Calculated properties

YMgInS4 (Imma) / HSE06 + spin-orbit coupling / undoped Seebeck coefficient with scattering by density of states (900 K) -943 μV/K
hexagonal Ni1 Pd1 Si1 (P-62m) / r²SCAN + spin-orbit coupling (remark: The undoped crystal's own electrons and holes change the coefficient by 10 μV/K or more up to 10²¹ per cm³ at 300 K, up to 10²¹ at 600 K and up to 10²¹ at 900 K, and the second set's often at heavier doping and lower temperature too. Those values hang on the overlap, and on giving electrons and holes the same relaxation time) / undoped Seebeck coefficient with scattering by density of states (300 K) 0 μV/K / undoped Seebeck coefficient with scattering by density of states (600 K) -5 μV/K / undoped Seebeck coefficient with scattering by density of states (900 K) -17 μV/K
AlSiP3 (Pnma) / r²SCAN + spin-orbit coupling (remark: The undoped crystal's own electrons and holes change the coefficient by 10 μV/K or more up to 10¹⁸ per cm³ at 600 K and up to 10¹⁹ at 900 K, and the second set's often at heavier doping and lower temperature too. Those values hang on the gap, and on giving electrons and holes the same relaxation time. r2SCAN usually makes a gap too narrow. HSE06 gives these bands a gap of 0.87 eV) / undoped Seebeck coefficient with scattering by density of states (300 K) -610 μV/K / undoped Seebeck coefficient with scattering by density of states (600 K) -321 μV/K / undoped Seebeck coefficient with scattering by density of states (900 K) -208 μV/K
tetragonal Ba5 O2 Sb2 (P4/mmm) / HSE06 + spin-orbit coupling / undoped Seebeck coefficient with scattering by density of states (600 K) -31 μV/K / undoped Seebeck coefficient with scattering by density of states (900 K) -82 μV/K
orthorhombic Ba2 In1 S5 Sb1 (Cmc21) / HSE06 + spin-orbit coupling / undoped Seebeck coefficient with scattering by density of states (900 K) -268 μV/K
cubic Ca1 Pb3 (Pm-3m) / HSE06 + spin-orbit coupling / undoped Seebeck coefficient with scattering by density of states (300 K) 8 μV/K / undoped Seebeck coefficient with scattering by density of states (600 K) 12 μV/K / undoped Seebeck coefficient with scattering by density of states (900 K) 11 μV/K
monoclinic Al2 P4 Sr3 (C2/c) / r²SCAN + spin-orbit coupling / undoped Seebeck coefficient with scattering by density of states (900 K) 378 μV/K